DFT results

* Ag(111)/ThRh₃(111) interface: r2SCAN+rVV10 ideal work of separation (W_sep) 2.80 J/m2, shortest film–substrate distance 2.82 Å, contact potential difference 0.53 eV
* I-42d CaGeN2(110) on P212121 GeF2(100): r2SCAN+rVV10 ideal work of separation (W_sep) 1.22 J/m2, shortest film–substrate distance 1.80 Å, dipole potential step across the interface -0.16 eV
* HfSiO₄(100)/SrIn₂O₄(100) interface: r2SCAN+rVV10 ideal work of separation (W_sep) 1.80 J/m2, shortest film–substrate distance 2.12 Å, dipole potential step across the interface 1.41 eV
* P-4m2 CdZnTe2(100) [zincblende (110)] on Pmn21 Cu2MgSiS4(010): r2SCAN+rVV10 ideal work of separation (W_sep) 0.486 J/m2, shortest film–substrate distance 2.64 Å, dipole potential step across the interface 0.0298 eV
* P63/mmc WS2(0001) on P-3m1 SnSe2(0001): r2SCAN+rVV10 ideal work of separation (W_sep) 0.26 J/m2, shortest film–substrate distance 3.49 Å, dipole potential step across the interface -0.16 eV
* PrScO₃(100)/AlP(110) interface: r2SCAN+rVV10 ideal work of separation (W_sep) 2.02 J/m2, shortest film–substrate distance 1.78 Å, dipole potential step across the interface -1.33 eV
* Al(111)/Nb₃Te(111) interface: r2SCAN+rVV10 ideal work of separation (W_sep) 3.21 J/m2, shortest film–substrate distance 2.71 Å, contact potential difference 0.471 eV
* TmAu(110)/HoTl(110) interface: r2SCAN+rVV10 ideal work of separation (W_sep) 1.93 J/m2, shortest film–substrate distance 2.84 Å, contact potential difference -0.169 eV
* Cmcm ZrSi2(010) on Fm-3m SrO(100), fit 2: r2SCAN+rVV10 (remark: this method failed a lab check: work of separation) ideal work of separation (W_sep) 1.04 J/m2
* Tl₂BeF₄(011)/tetragonal BaTiO₃(100) interface: r2SCAN+rVV10 ideal work of separation (W_sep) 0.815 J/m2, shortest film–substrate distance 2.00 Å, dipole potential step across the interface -0.927 eV
* Pt₂Si₃(101̄0)/AgCl(100) interface: r2SCAN+rVV10 (remark: this method failed a lab check: work of separation) ideal work of separation (W_sep) 1.26 J/m2
* R-3m Bi2GeTe4(0001) on Imma MgB7(001): r2SCAN+rVV10 ideal work of separation (W_sep) 1.44 J/m2, shortest film–substrate distance 2.24 Å, dipole potential step across the interface 0.60 eV
* CaMg₂Bi₂(101̄1)/FeSe₂(010) interface: r2SCAN+rVV10 ideal work of separation (W_sep) 0.67 J/m2, shortest film–substrate distance 2.53 Å, dipole potential step across the interface -1.22 eV
* Hf₂Si(101)/ZnSiN₂(010) interface: r2SCAN+rVV10 (remark: this method failed a lab check: work of separation) ideal work of separation (W_sep) 2.80 J/m2
* Fm-3m Au(111) on Pbca ZnSb(010): r2SCAN+rVV10 (remark: this method failed a lab check: work of separation) ideal work of separation (W_sep) 1.50 J/m2
* Nb₂O₅(111)/LuNbO₄(010) interface: r2SCAN+rVV10 ideal work of separation (W_sep) 0.88 J/m2, shortest film–substrate distance 2.10 Å, dipole potential step across the interface 0.40 eV
* La₂Si₂O₇(001)/RbDyO₂(101̄1) interface: r2SCAN+rVV10 ideal work of separation (W_sep) 1.31 J/m2, shortest film–substrate distance 2.09 Å, dipole potential step across the interface 2.53 eV
* KInTe₂(110)/Cs₂PtCl₆(111) interface: r2SCAN+rVV10 ideal work of separation (W_sep) 0.33 J/m2, shortest film–substrate distance 3.20 Å, dipole potential step across the interface -1.01 eV
* TiN(100)/TlSe(211) interface: r2SCAN+rVV10 (remark: this method failed a lab check: work of separation) ideal work of separation (W_sep) 1.05 J/m2
* I4/mmm HfH2(101) on P6/mmm NdGa2(10-11): r2SCAN+rVV10 ideal work of separation (W_sep) 1.99 J/m2, shortest film–substrate distance 2.34 Å, contact potential difference -0.22 eV
* RbSmSe₂(101̄4)/Ge(100) interface: r2SCAN+rVV10 ideal work of separation (W_sep) 0.793 J/m2, shortest film–substrate distance 2.54 Å, dipole potential step across the interface -1.15 eV
* P-3m1 Ag2F(01-11) on P63/mmc MnSb(10-10): r2SCAN+rVV10 ideal work of separation (W_sep) 1.08 J/m2, shortest film–substrate distance 2.06 Å, contact potential difference -0.03 eV
* NbSe₂(0001)/SiSe₂(010) interface: r2SCAN+rVV10 (remark: this method failed a lab check: work of separation) ideal work of separation (W_sep) 0.226 J/m2
* K₂PtCl₆(110)/SnO₂(110) interface: r2SCAN+rVV10 ideal work of separation (W_sep) 0.384 J/m2, shortest film–substrate distance 2.44 Å, dipole potential step across the interface -0.319 eV
* MgCl₂(0001)/InSb(110) interface: r2SCAN+rVV10 ideal work of separation (W_sep) 0.138 J/m2, shortest film–substrate distance 3.76 Å, dipole potential step across the interface -0.0913 eV
* P-3m1 CaO2H2(0001) on P63/mmc GaS(0001): r2SCAN+rVV10 ideal work of separation (W_sep) 0.245 J/m2, shortest film–substrate distance 2.88 Å, dipole potential step across the interface -0.213 eV
* In(101)/YTaO₄(1̄11) stack: r2SCAN+rVV10 (remark: this method failed a lab check: a work of adhesion's change between two substrates) separation work 0.45 J/m2, work of adhesion (limited to the metal's work of cohesion) 0.45 J/m2, contact angle θ 97 degrees
* Hf₂Si(101)/Rh(100) interface: r2SCAN+rVV10 ideal work of separation (W_sep) 5.51 J/m2, shortest film–substrate distance 2.33 Å, contact potential difference -1.62 eV
* MoO₃(100)/MgGeO₃(110) interface: r2SCAN+rVV10 ideal work of separation (W_sep) 0.325 J/m2, shortest film–substrate distance 2.25 Å, dipole potential step across the interface -0.275 eV
* Mo(110)/Tm(0001) interface: r2SCAN+rVV10 ideal work of separation (W_sep) 3.72 J/m2, shortest film–substrate distance 2.79 Å, contact potential difference 1.31 eV
* R-3m RbSmO2(10-14) on P41212 MgAs4(100): r2SCAN+rVV10 ideal work of separation (W_sep) 0.571 J/m2, shortest film–substrate distance 1.90 Å, dipole potential step across the interface -1.43 eV
* SrO(100)/Cu₂ZnSnS₄(100) interface: r2SCAN+rVV10 ideal work of separation (W_sep) 0.537 J/m2, shortest film–substrate distance 1.72 Å, dipole potential step across the interface -2.24 eV